Calculated properties

r2SCAN with spin–orbit coupling gives Ni8Al [I4/mmm] an anisotropy constant K of -0.28 MJ/m³, a magnetocrystalline anisotropy energy of -0.021 meV per magnetic atom and a spin magnetization of 0.49 T.
r2SCAN+rVV10 predicts that CH6GeI3N3 [P2_1/c] has a b-axis hole mass mh,b of 1.9 m0, a mh at 11° to [100] of 1.9 m0 and an effective hole mass along a direction tilted 11° from the normal to the a–b plane of 3.9 m0.
hybrid DFT (HSE06) predicts that Bi2MnFeO6 [P1] has a maximum absolute local magnetic moment on Fe (atomic-sphere integration) of 3.94 μB, a maximum absolute local magnetic moment on Mn (atomic-sphere integration) of 3.30 μB and a maximum absolute local magnetic moment on O (atomic-sphere integration) of 0.11 μB.
DFT (r2SCAN) gives Ni3Bi2 [Ibam] a density of electronic states at εF of 0.89 per eV per atom.
DFT (r2SCAN) gives LuCuSe2 [C2/m] a K0 of 59 GPa.
hybrid DFT (HSE06) gives SrGa2O(BO3)2 [R32] a theoretical bandgap of 5.71 eV.
DFT (PBEsol) predicts that BaAgSbSe3 [P21/m] has a lowest zone-center optical phonon frequency (negative if imaginary) of 32.09 cm⁻¹.
DFT (r2SCAN) predicts that hauerite (MnS2) [Pa-3] has a dω/dP of the highest-frequency phonon of 1.9 cm-1/GPa, a Grüneisen parameter of the highest-frequency mode of 0.26, a lowest mode gamma of vibrations at 50 cm-1 or higher of 0.0 and a bulk modulus (K) of 66 GPa. In the lab, it shows a bulk modulus of 76 GPa (hauerite, powder, isothermal, static compression).
DFT (PBEsol) predicts that a neutral Sc-on-As antisite in SrScAs [P4/nmm] (48-atom cell) has a DOS within ~0.4 eV of EF of 1.033 states/eV per atom.
hybrid DFT (HSE06) gives a random alloy of La0.25Bi0.75VO4 [I41/amd] a theoretical bandgap of 4.08 eV.
DFT (r2SCAN) predicts that Mn3Co5 [Cmmm] has a Js of 2.27 T and a spin polarization P at the Fermi energy of 58 %.
r2SCAN+rVV10 predicts that As2Te5 [C2/m] has a density of electronic states at εF of 0.041 per eV per atom.
DFT (r2SCAN) gives BaPdTlPb [Cmc2_1] an interband imaginary permittivity ε″ at 0.5 eV of 47, an interband imaginary permittivity ε″ at 0.75 eV of 38, an interband imaginary permittivity ε″ at 1 eV of 25, an interband imaginary permittivity ε″ at 1.25 eV of 16, an interband imaginary permittivity ε″ at 1.5 eV of 17 and an interband imaginary permittivity ε″ at 2 eV of 16.
DFT (r2SCAN) gives Pb2RuF8 [C2/m] a magnitude of the Ru spin magnetic moment with spin-orbit coupling of 1.14 μB.
DFT (r2SCAN) predicts that Sr6La2Al5Ta3O24 [R-3m] has a conduction-band effective mass of 1.50 m0.
DFT (PBEsol) predicts that Au3Zn [P-6m2] has a C13 of 134.1 GPa, a C33 of 236.7 GPa, a C44 of 36.39 GPa, a ν_VRH of 0.416, an isotropic aggregate VP of 3.398 km/s and a transverse acoustic velocity vT in polycrystalline form of 1.287 km/s.
r2SCAN+rVV10 gives MgIn2SnAs4 [I-42m] (calculated at 300 K) a lattice contribution to the thermal conductivity parallel to a of 13 W m⁻¹ K⁻¹, a lattice thermal conductivity κl in the b direction of 13 W m⁻¹ K⁻¹ and a lattice thermal conductivity along [001] of 13 W m⁻¹ K⁻¹.
DFT (r2SCAN) gives Sr2PtAuN [P4/mmm] an abs. cross section per particle volume (small sphere in water, 400–700 nm) of 25 μm²/μm³ and an abs. cross section per particle volume (small sphere in water, 700–1350 nm) of 12 μm²/μm³.
DFT (r2SCAN) gives ScNiAl4 [Pmma] a nearest-neighbour bond length d(Ni–Al) of 2.30 angstrom and a nearest-neighbour bond length d(Sc–Ni) of 2.79 angstrom.
DFT (r2SCAN) gives a Gd2Ti2O7(010) slab [Cmc2_1] (O termination above Gd) a local moment on the gadolinium atoms nearest the surface of 6.88 μB.
DFT (r2SCAN) predicts that Ag2BeSnS4 [I-4] has a one-dimensional rms displacement of Ag atoms at 298 K of 0.165 angstrom, a one-dimensional rms displacement of Be atoms at 298 K of 0.113 angstrom, a one-dimensional rms displacement of Sn atoms at 298 K of 0.101 angstrom and a one-dimensional rms displacement of S atoms at 298 K of 0.112 angstrom.
r2SCAN with HSE06 band edges predicts that a Mg-on-Li substitution in Li4GeO4 [Cmcm] (site 8e, (x, y, z) = (0.16, 0, 0), μ limit with the lowest defect E_form) has a defect formation energy of the +1 charge state for EF at the valence band edge of -2.64 eV and a defect formation energy of the -1 charge state for EF at the valence band edge of 8.52 eV.
DFT (r2SCAN) gives Al4TiO8 [C2/m] (calculated at 300 K) a lattice thermal conductivity along the a axis within a single 100 nm grain of 6.7 W m⁻¹ K⁻¹, a phonon thermal conductivity in the b direction inside one 100 nm grain of 21 W m⁻¹ K⁻¹ and an intragrain lattice thermal conductivity along c for a grain size of 100 nm of 8.1 W m⁻¹ K⁻¹.
MS-B86bl gives Ba4CaZn [P4/mmm] a DOS within ~0.4 eV of EF of 1.348 states/eV per atom.